Within r2SCAN, monoclinic AgAu3GaIn (P21/m) is found to have a reflectance at a wavelength of 450 nm of 70 %, a reflectance at a wavelength of 550 nm of 74 %, a reflectance at a wavelength of 633 nm of 77 % and a reflectance at a wavelength of 650 nm of 78 %.

Within r2SCAN, YNi2Ga3 (P6/mmm) is found to have a reflectance at a wavelength of 450 nm of 45 %, a reflectance at a wavelength of 550 nm of 56 %, a reflectance at a wavelength of 633 nm of 60 % and a reflectance at a wavelength of 650 nm of 60 %.

Within r2SCAN, tetragonal Ga5In (P4/mmm) is found to have a reflectance at a wavelength of 450 nm of 93 %, a reflectance at a wavelength of 550 nm of 93 %, a reflectance at a wavelength of 633 nm of 93 % and a reflectance at a wavelength of 650 nm of 93 %.

Within r2SCAN+rVV10, tetragonal SbSe3Sn4 (I4/mmm) is found to have a reflectance at a wavelength of 450 nm of 68 %, a reflectance at a wavelength of 550 nm of 64 %, a reflectance at a wavelength of 633 nm of 62 % and a reflectance at a wavelength of 650 nm of 62 %.

In2Sn3Bi2 (Pnnm) was studied in r2SCAN+rVV10, where its reflectance at a wavelength of 450 nm equals 82 %, its reflectance at a wavelength of 550 nm equals 83 %, its reflectance at a wavelength of 633 nm equals 83 % and its reflectance at a wavelength of 650 nm equals 84 %.

VMn2B4 (Immm) was studied in r2SCAN, where its reflectance at a wavelength of 450 nm equals 48 %, its reflectance at a wavelength of 550 nm equals 55 %, its reflectance at a wavelength of 633 nm equals 54 % and its reflectance at a wavelength of 650 nm equals 54 %.

Within r2SCAN+rVV10, monoclinic Co3NiSe8 (C2/m) is found to have a reflectance at a wavelength of 450 nm of 51 %, a reflectance at a wavelength of 550 nm of 50 %, a reflectance at a wavelength of 633 nm of 50 % and a reflectance at a wavelength of 650 nm of 51 %.

tetragonal Al4Au3Ca2Zn (P-4m2) was studied in r2SCAN, where its reflectance at a wavelength of 450 nm equals 59 %, its reflectance at a wavelength of 550 nm equals 63 %, its reflectance at a wavelength of 633 nm equals 68 % and its reflectance at a wavelength of 650 nm equals 69 %.

Within r2SCAN, monoclinic Ga2LaSr (P21/m) is found to have a reflectance at a wavelength of 450 nm of 54 %, a reflectance at a wavelength of 550 nm of 50 %, a reflectance at a wavelength of 633 nm of 45 % and a reflectance at a wavelength of 650 nm of 45 %.

tetragonal Nb2TaTi (P4/mmm) was studied in r2SCAN, where its reflectance at a wavelength of 450 nm equals 49 %, its reflectance at a wavelength of 550 nm equals 48 %, its reflectance at a wavelength of 633 nm equals 54 % and its reflectance at a wavelength of 650 nm equals 57 %.

orthorhombic CuIn5La6 (Cmmm) was studied in r2SCAN, where its reflectance at a wavelength of 450 nm equals 55 %, its reflectance at a wavelength of 550 nm equals 59 %, its reflectance at a wavelength of 633 nm equals 55 % and its reflectance at a wavelength of 650 nm equals 56 %.

Within r2SCAN, orthorhombic HfZn3 (Cmcm) is found to have a reflectance at a wavelength of 450 nm of 50 %, a reflectance at a wavelength of 550 nm of 54 %, a reflectance at a wavelength of 633 nm of 56 % and a reflectance at a wavelength of 650 nm of 56 %.

cubic AgBaGa (P213) was studied in r2SCAN, where its reflectance at a wavelength of 450 nm equals 51 %, its reflectance at a wavelength of 550 nm equals 57 %, its reflectance at a wavelength of 633 nm equals 56 % and its reflectance at a wavelength of 650 nm equals 55 %.

tetragonal Ge3Pt4SnSr2 (P-4m2) was studied in r2SCAN, where its reflectance at a wavelength of 450 nm equals 51 %, its reflectance at a wavelength of 550 nm equals 60 %, its reflectance at a wavelength of 633 nm equals 64 % and its reflectance at a wavelength of 650 nm equals 65 %.

orthorhombic Ca6GaZn5 (Cmmm) was studied in r2SCAN, where its reflectance at a wavelength of 450 nm equals 59 %, its reflectance at a wavelength of 550 nm equals 55 %, its reflectance at a wavelength of 633 nm equals 49 % and its reflectance at a wavelength of 650 nm equals 51 %.

orthorhombic Nb5Ta (Cmmm) was studied in r2SCAN, where its reflectance at a wavelength of 450 nm equals 55 %, its reflectance at a wavelength of 550 nm equals 51 %, its reflectance at a wavelength of 633 nm equals 51 % and its reflectance at a wavelength of 650 nm equals 53 %.

Within r2SCAN+rVV10, monoclinic As5AuLa6 (C2/m) is found to have a reflectance at a wavelength of 450 nm of 32 %, a reflectance at a wavelength of 550 nm of 38 %, a reflectance at a wavelength of 633 nm of 41 % and a reflectance at a wavelength of 650 nm of 40 %.

Pd2Pt5In (Pbam) was studied in r2SCAN, where its reflectance at a wavelength of 450 nm equals 64 %, its reflectance at a wavelength of 550 nm equals 68 %, its reflectance at a wavelength of 633 nm equals 71 % and its reflectance at a wavelength of 650 nm equals 71 %.

Within r2SCAN, hexagonal B6ScZr2 (P6/mmm) is found to have a reflectance at a wavelength of 450 nm of 46 %, a reflectance at a wavelength of 550 nm of 47 %, a reflectance at a wavelength of 633 nm of 44 % and a reflectance at a wavelength of 650 nm of 44 %.

tetragonal CaCu2Zn2 (I4/mmm) was studied in r2SCAN, where its reflectance at a wavelength of 450 nm equals 74 %, its reflectance at a wavelength of 550 nm equals 83 %, its reflectance at a wavelength of 633 nm equals 84 % and its reflectance at a wavelength of 650 nm equals 84 %.

orthorhombic Ga2La3Rh3 (Cmcm) was studied in r2SCAN, where its reflectance at a wavelength of 450 nm equals 54 %, its reflectance at a wavelength of 550 nm equals 52 %, its reflectance at a wavelength of 633 nm equals 53 % and its reflectance at a wavelength of 650 nm equals 54 %.

cubic Mo3W (Pm-3n) was studied in r2SCAN, where its reflectance at a wavelength of 450 nm equals 62 %, its reflectance at a wavelength of 550 nm equals 66 %, its reflectance at a wavelength of 633 nm equals 68 % and its reflectance at a wavelength of 650 nm equals 68 %.

tetragonal IrNi4Pt4 (I4/mmm) was studied in r2SCAN, where its reflectance at a wavelength of 450 nm equals 67 %, its reflectance at a wavelength of 550 nm equals 72 %, its reflectance at a wavelength of 633 nm equals 72 % and its reflectance at a wavelength of 650 nm equals 72 %.

Within r2SCAN, rhombohedral InS8Ti4 (R-3m) is found to have a reflectance at a wavelength of 450 nm of 28 %, a reflectance at a wavelength of 550 nm of 37 %, a reflectance at a wavelength of 633 nm of 37 % and a reflectance at a wavelength of 650 nm of 35 %.

Within r2SCAN, tetragonal Ag4La5Rh (P4/mmm) is found to have a reflectance at a wavelength of 450 nm of 46 %, a reflectance at a wavelength of 550 nm of 53 %, a reflectance at a wavelength of 633 nm of 46 % and a reflectance at a wavelength of 650 nm of 46 %.

monoclinic Co2Ti5 (C2/c) was studied in r2SCAN, where its reflectance at a wavelength of 450 nm equals 56 %, its reflectance at a wavelength of 550 nm equals 53 %, its reflectance at a wavelength of 633 nm equals 55 % and its reflectance at a wavelength of 650 nm equals 55 %.

Within r2SCAN, monoclinic AuBaZn (C2/m) is found to have a reflectance at a wavelength of 450 nm of 53 %, a reflectance at a wavelength of 550 nm of 55 %, a reflectance at a wavelength of 633 nm of 58 % and a reflectance at a wavelength of 650 nm of 58 %.

Within r2SCAN, Pd5Au6Zn (Immm) is found to have a reflectance at a wavelength of 450 nm of 52 %, a reflectance at a wavelength of 550 nm of 57 %, a reflectance at a wavelength of 633 nm of 60 % and a reflectance at a wavelength of 650 nm of 61 %.

BaMgSb2 (I4/mmm) was studied in r2SCAN+rVV10, where its reflectance at a wavelength of 450 nm equals 33 %, its reflectance at a wavelength of 550 nm equals 24 %, its reflectance at a wavelength of 633 nm equals 18 % and its reflectance at a wavelength of 650 nm equals 19 %.

LaAuGa2Al (Imm2) was studied in r2SCAN, where its reflectance at a wavelength of 450 nm equals 54 %, its reflectance at a wavelength of 550 nm equals 58 %, its reflectance at a wavelength of 633 nm equals 60 % and its reflectance at a wavelength of 650 nm equals 59 %.

Within r2SCAN, orthorhombic AuGa3La (Cmcm) is found to have a reflectance at a wavelength of 450 nm of 54 %, a reflectance at a wavelength of 550 nm of 57 %, a reflectance at a wavelength of 633 nm of 58 % and a reflectance at a wavelength of 650 nm of 58 %.

tetragonal Au3InPd4 (I4/mmm) was studied in r2SCAN, where its reflectance at a wavelength of 450 nm equals 54 %, its reflectance at a wavelength of 550 nm equals 60 %, its reflectance at a wavelength of 633 nm equals 63 % and its reflectance at a wavelength of 650 nm equals 64 %.